Crystal, Symmetry, Case, Method, Remark, Result
AgGaSiSe4, #82, "Si_Ga, in the growth that favours it most", r2SCAN+rVV10 with HSE06 band edges, further charges may be stable, formation energy at the VBM for charge state +1 -0.59 eV; formation energy at the VBM for charge state -1 3.36 eV
barium zirconium borate (BaZr(BO3)2), #148, "V_B, in the growth that favours it most", r2SCAN with HSE06 band edges, -, formation energy at the VBM for charge state +2 1.01 eV; formation energy at the VBM for charge state +1 2.04 eV; formation energy at the VBM for charge state 0 4.09 eV; formation energy at the VBM for charge state -1 6.22 eV; formation energy at the VBM for charge state -2 8.98 eV; formation energy at the VBM for charge state -3 11.39 eV